[DFT-PBEsol] tetragonal Zn2RuY in I4/mmm, (100) surface plane, 4.0 Å thick (remark: doubtful): D(E) averaged from about 0.2 eV below to about 0.2 eV above E_F = 0.695 states/eV per atom
[DFT-PBEsol] cubic Pb3SrPo4 in Pm-3m: conduction-band effective mass = 0.07 m₀
[r2SCAN+U] orthorhombic CrFeCoO4 in Imma: pressure coefficient of the band gap dE_g/dP = 0.0 meV/GPa, calculated dE_g/d ln V = 0.00 eV, calculated dE_g^dir/d ln V = -0.65 eV, log-log slope of magnetic moment versus volume = 0.22, bulk modulus = 200 GPa
[DFT-r2SCAN] dhcp Gd in P63/mmc: optical dielectric constant (real part, 633 nm) = 0.14, optical dielectric constant (imaginary part, 633 nm) = 16
[LDA+SOC] tetragonal NaFr2H3 in I4/mmm: elastic stiffness c33 = 36.48 GPa, elastic stiffness c44 = 10.70 GPa, isotropic Poisson ratio (VRH) = 0.186, speed of sound (longitudinal, polycrystalline) = 2.299 km/s, aggregate shear-wave velocity V_S = 1.428 km/s, θ_D from the mean sound velocity = 162.4 K
[DFT-r2SCAN] hexagonal Au3Zr5 in P63/mcm: plasma energy = 2.42 eV, √⟨v_F²⟩ = 2.35 ×10⁵ m/s, λ × ρ_0 = 24.1 ×10⁻¹⁶ Ω m², min. plasma freq. = 1.48 eV, largest principal plasma frequency = 3.63 eV, ρ_0λ along the best axis = 12.7 ×10⁻¹⁶ Ω m²
[r2SCAN+rVV10] amorphous Si0.1Se0.76S0.14 (remark: a learned potential made the glass): density = 3.660 g/cm^3, elastic modulus = 11.2 GPa, CN_avg = 2.20, average distance between bonded atoms = 2.295 Å, energy of formation = -0.0821 eV atom⁻¹
[DFT-r2SCAN] La3UO6Cl3 in P63/m, at 600 K: median group speed of heat-carrying modes in the direction of poorest heat conduction = 1.5 km/s, τ_median of heat carriers along the axis of smallest κ = 3.6 ps
[DFT-r2SCAN] tetragonal VAlO4 in I-4: formation energy = -2.82 eV atom⁻¹
[r2SCAN+rVV10] Tl2AcSbS4 in Imma: average QTAIM charge of Tl = 0.57 e, average QTAIM charge of Ac = 2.05 e, average QTAIM charge of Sb = 1.27 e, average QTAIM charge of S = -1.11 e
[DFT-r2SCAN] tetragonal Ga7PdCa2 in P-4m2: Pd 4d orbital occupancy per atom = 9.3, occupied Pd 4d band center relative to the Fermi level = -3.22 eV, Ga 4s orbital occupancy per atom = 1.1, occupied Ga 4s band center relative to the Fermi level = -6.80 eV, Ga 4p orbital occupancy per atom = 2.4, occupied Ga 4p band center relative to the Fermi level = -3.42 eV
[r2SCAN+U] monoclinic Mn3SrO6 in Cc: C46 = 6.5 GPa
[r2SCAN+rVV10] orthorhombic BeRb2SiSe4 in Fddd: calculated direct band gap = 2.92 eV
[DFT-HSE06] cubic CaF2, Na dopant on a Ca site paired with a Na dopant on a Ca site (Na_Ca–Na_Ca): binding energy E_b (positive if bound) for Na_Ca[0] + Na_Ca[1+] -> (Na_Ca-Na_Ca)[1+] = 0.43 eV, binding energy E_b (positive if bound) for Na_Ca[0] + Na_Ca[0] -> (Na_Ca-Na_Ca)[0] = 0.44 eV, binding energy E_b (positive if bound) for Na_Ca[1-] + Na_Ca[0] -> (Na_Ca-Na_Ca)[1-] = 0.33 eV, binding energy E_b (positive if bound) for Na_Ca[1-] + Na_Ca[1-] -> (Na_Ca-Na_Ca)[2-] = -0.52 eV
[DFT-PBEsol] α-PbO2-type MgH2, initial structure: Pbcn (remark: doubtful): isotropically averaged linear thermal expansion coefficient (TEC) at 300 K = 5.809 ppm/°C, Grüneisen γ(300 K) = 0.424
[r2SCAN+rVV10] rhombohedral YCa in R-3m: density = 2.90 g/cm^3, signed distance to the hull of all other phases (positive above) = 47 meV/atom, E_coh = 3.23 eV atom⁻¹, electronic DOS g(E_F) = 0.83 per eV per atom
[DFT-HSE06] low quartz (SiO2), Al dopant on a Si site paired with Cu in an interstitial position (Al_Si–Cu_i) (remark: the host may rearrange around Al_Si–Cu_i(-2)): transition level (0/2-) above E_v = 6.79 eV, transition level (0/2-) below E_c = 0.99 eV
[r2SCAN+rVV10 with HSE06 band edges] monoclinic BiTeI in P21/m, antisite I on the Te sublattice (I_Te): transition level (1+/1-) above E_v = 1.47 eV, transition level (1+/1-) below E_c = 0.25 eV
[HSEsol] Ag15Cd8ZnGe7BSe32 in P1: calculated bandgap energy = 0.71 eV
[Boltzmann equation in PET-MAD, on a structure that the potential relaxed and DFT didn't] monoclinic In3LaN4 in Cm, temperature: 300: average lattice thermal conductivity at 300 K from the Boltzmann transport equation with a machine-learned potential = 19.15 W/m·K, lattice thermal conductivity along the most conductive direction at 300 K from the Boltzmann transport equation with a machine-learned potential = 23.52 W/m·K, LTC in the most thermally resistive direction at 300 K from the phonon Boltzmann equation with MLIP force constants = 15.29 W/m·K, lattice thermal conductivity anisotropy ratio κ_max/κ_min at 300 K (BTE, machine-learned potential) = 1.54, isotropic average of κ_l at 300 K in the absence of isotopic disorder (MLFF-based Boltzmann transport calculation) = 19.19 W/m·K, mode-averaged relative phonon linewidth ⟨Γ/ω⟩ (MLFF + BTE, 300 K) = 0.60 %
[r2SCAN+U] monoclinic Np3MgRb2O12 in C2/m: E_above_hull = 60 meV/atom, density = 5.85 g/cm^3
[DFT-r2SCAN] hexagonal AuNdGe in P63mc: plasma energy = 2.07 eV, √⟨v_F²⟩ = 3.67 ×10⁵ m/s, λ × ρ_0 = 54.5 ×10⁻¹⁶ Ω m², min. plasma freq. = 1.46 eV, largest principal plasma frequency = 2.32 eV, ρ_0λ along the best axis = 45.0 ×10⁻¹⁶ Ω m²
[r2SCAN+rVV10] triclinic PdCdNa2Cl6 in P1: effective mass of holes at 17° to the ab-plane normal = 1.5 m₀, hole eff. mass (7° from [111]) = 5.2 m₀, hole eff. mass (10° from [1−10]) = 7.1 m₀
[r2SCAN+rVV10] orthorhombic In2GeSe5 in C2221: calculated direct band gap = 0.85 eV
[DFT-r2SCAN] orthorhombic In3Zn2La3 in Immm: interband contribution to ε_2 at 0.5 eV = 49, interband contribution to ε_2 at 0.75 eV = 42, interband contribution to ε_2 at 1 eV = 40, interband contribution to ε_2 at 1.25 eV = 30, interband contribution to ε_2 at 1.5 eV = 27, interband contribution to ε_2 at 2 eV = 27
[r2SCAN+rVV10] rhombohedral Sr2SbI in R-3m: electron density-of-states effective mass = 0.98 m₀, effective DOS N_c (T = 300 K) = 2.4e+19 cm⁻³, energy separation between the two lowest conduction bands = 1.32 eV, hole effective mass = 1.6 m₀, hole DOS effective mass = 2.3 m₀, valence-band effective DOS at 300 K = 8.8e+19 cm⁻³
[DFT-r2SCAN] cubic NbHf3N in Pm-3m: formation energy = -0.77 eV atom⁻¹
[DFT-r2SCAN] cubic Ga4Mn in Im-3m, (211) surface plane: E_surf = 1.23 J/m^2
[DFT-r2SCAN] Cr23C6-type Co23B6: total magnetic moment per atom = 1.19 μB per atom
[DFT-HSE06] β-Si3N4 in P63/m, vacant Si site paired with O in an interstitial position (Va_Si–O_i) (remark: the host may rearrange around v_Si–O_i(-6); v_Si–O_i(-6) may not be converged; v_Si–O_i can rearrange into a lower defect; v_Si(-4) may not be converged; v_Si can rearrange into a lower defect; the host may rearrange around O_i(-2)): binding energy E_b (positive if bound) for Va_Si[4-] + O_i[2-] -> (Va_Si-O_i)[6-] = -1.89 eV
[DFT-r2SCAN] amorphous Hf46Ti30La24 oxide (remark: a learned potential made the glass): static relative permittivity = 22.829
[DFT-r2SCAN] monoclinic IrMgCa4 in C2/c: C_abs/V of a small sphere in water (400–700 nm) = 41 μm²/μm³, C_abs/V of a small sphere in water (700–1350 nm) = 6.3 μm²/μm³